DFT results

Compound & Space group & Case & Theory & Remark & Result \\
\hline
RbSm(CO$_3$)$_2$(11$\bar{1}$) slab & No. 15 & outermost layer SmCO$_3$, subsurface O, from the bulk band edges & HSE06 & 4f levels left out & surface electron affinity 0.79 eV \\
smirnite (Bi$_2$O$_2$(TeO$_3$)) & - & (100) surface, outermost layer 2 O, subsurface Bi, from the bulk band edges & r²SCAN+rVV10 & - & surface electron affinity 3.15 eV \\
NaCuZr$_2$F$_{11}$ (sodium copper zirconium fluoride) & No. 2 & (010) surface, outermost layer F, subsurface NaF and F, from the bulk band edges & HSE06 & - & surface electron affinity 3.39 eV \\
La$_2$Ti$_2$O$_7$ (lanthanum dititanate) & No. 12 & (110) surface, 11.6 Å thick film & r²SCAN+rVV10 & - & surface electron affinity 1.88 eV \\
Cd$_2$Mn$_3$O$_8$ (cadmium manganese oxide) & No. 12 & (110) surface, 5.0 Å thick film & r²SCAN & not the ground state & surface electron affinity 4.66 eV \\
Y3ScO6 & Cmc21 & (110) surface, ending in O over YO, from the bulk band edges & r²SCAN & - & surface electron affinity 1.13 eV \\
C$_{24}$H$_{24}$Cl$_6$Cu$_2$N$_4$O$_8$(001) slab & No. 2 & outermost layer H (out of CuO$_2$H$_3$), subsurface C, N, H (out of CH), CCl, a half-occupied layer of H and N, from the bulk band edges & HSE06 & - & surface electron affinity 2.83 eV \\
Hf$_2$Pt$_2$InSb (hafnium platinum indium antimonide) & No. 122 & (001) surface, outermost layer 2 Pt, subsurface Hf$_2$InSb, from the bulk band edges & HSE06 & - & surface electron affinity 3.77 eV \\
GdP$_5$ (gadolinium phosphide) & No. 11 & (010) surface, outermost layer P, subsurface P, P and P, from the bulk band edges & r²SCAN & - & surface electron affinity 5.03 eV \\
W$_3$MoS$_7$Se & - & 2D slab & SCAN & doubtful & electron affinity 4.09 eV \\
Cu$_2$CdSnTe$_3$Se(010) slab & No. 8 & outermost layer CdSnTeSe, subsurface Cu, from the bulk band edges & r²SCAN+rVV10 & - & surface electron affinity 4.93 eV \\
Ga$_2$Al$_3$PAs$_4$(11$\bar{2}$0) slab & No. 160 & 8.0 Å thick film & HSE06 & - & surface electron affinity 3.98 eV \\